DFT results

1. TiIrCuAl5 (P3m1, trigonal), +2% biaxial strain in the (0001) plane: PBEsol+DMFT electronic specific heat coefficient C_el/T 10.784 mJ/(mol K²)
2. ordered Zr1.5Ti1.5Sn (P-6m2, hexagonal), 1 + 1 superlattice: PBEsol+DMFT electronic specific heat coefficient C_el/T 11.852 mJ/(mol K²)